Calculated properties

Q: What does HSE give for Ag1 Cs3 H4 (Imm2, #44)?
A: The calculated minimum direct band gap is 3.173 eV.

Task: estimate the revTPSS result for C4 Hf1 Si3 (Amm2, #38).
Answer: calculated minimum direct band gap 1.543 eV

Task: estimate the TASK result for Ba1 Cl5 I1 Li1 Y1 (P1, #1) (at the lattice parameters of LiBaBiICl5).
Answer: calculated minimum direct band gap 5.577 eV

Q: What does M06-SX give for Cd3 S2 Se4 Zn3 (P3m1, #156)?
A: The calculated minimum direct band gap is 1.883 eV.

Q: What does HSE06+D3(BJ) give for As1 Bi3 Se6 (R3m, #160) (+2% biaxial strain in (0001), no Poisson relaxation)?
A: The calculated minimum direct band gap is 0.544 eV.

Q: What does DD-r²SCANH give for Ag2 Cs2 S3 Se1 Zr1 (P1, #1)?
A: The calculated minimum direct band gap is 4.136 eV.

Q: What does DD-r²SCANH give for Ga2 Mg2 S5 (P-3m1, #164)?
A: The calculated minimum direct band gap is 3.132 eV.

Task: estimate the HSE result for hexagonal diamond Si (P63/mmc, #194) ((10-10) biaxial strain, ε = -1.5%).
Answer: calculated minimum direct band gap 1.527 eV
When unstrained Si (phase not stated) is measured, the smallest direct gap is 3.4 eV (4 K).